orthorhombic ordered GaP₀.₄Sb₀.₆ (space group Imm2, orthorhombic) by DFT-r2SCAN → unit cell volume (20 atoms) 501.3 Å³
monoclinic Ga₁₂P₆BiSb₄As (space group Cm, monoclinic) by MACE-MPA-0 (machine-learned potential) → unit cell volume (Z = 2) 1198 Å³
monoclinic TaW₂Ru (space group C2/m, monoclinic) by DFT (LDA) → unit cell volume 122.4 Å³, number of atoms in the cell 8, volume per atom 15.30 Å³
Y2Zn4AlGa3 (space group C222) by PET-OMat-S (machine-learned potential) → unit cell volume (20 atoms) 369.9 Å³, volume per atom 18.49 Å³
monoclinic Pt₈AgAu (space group P2/m, monoclinic) by DFT-HSE06 → unit cell volume (Z = 1) 155.3 Å³
HfTiNi (space group Pnma) by OFR2 → unit cell volume 193.7 Å³, number of atoms in the cell 12, volume per atom 16.14 Å³
Be4MnO5 (space group Cmc21) by r²SCAN+U → unit cell volume 311.6 Å³, number of atoms in the cell 40, volume per atom 7.790 Å³
gupeiite (Fe₃Si) by DFT-r2SCAN → unit cell volume (16 atoms) 177.6 Å³
tetragonal HgAl₂Se₄ (space group P4̄2m, tetragonal) by DFT-r2SCAN → unit cell volume 182.2 Å³, number of formula units Z 1, volume per atom 26.03 Å³
monoclinic NaZrAsO₅ (space group C2/c, monoclinic) by DFT-HSE06 → unit cell volume (32 atoms) 440.4 Å³
monoclinic CuVO₄ (space group C2/c, monoclinic) by r²SCAN+U → unit cell volume (24 atoms) 357.4 Å³
tetragonal Ta₂Mo₃IrAl₂ (space group P4mm, tetragonal) by BEEF-vdW → unit cell volume 128.7 Å³, number of formula units Z 1, volume per atom 16.08 Å³
rhombohedral ordered Sc₀.₆Al₀.₄N (space group R3̄m, rhombohedral) by PET-OMat-S (machine-learned potential) → unit cell volume (hexagonal axes) 308.9 Å³, number of atoms in the cell 30
triclinic AlTiO₃ (space group P1, triclinic) by r²SCAN+U → unit cell volume 96.40 Å³, number of formula units Z 2
triclinic Si₂As₂H₇ (space group P1̄, triclinic) by DFT-r2SCAN → unit cell volume (Z = 2) 361.5 Å³
monoclinic NbPdS₃ (space group C2/c, monoclinic) by r²SCAN+rVV10 → unit cell volume (80 atoms) 1503 Å³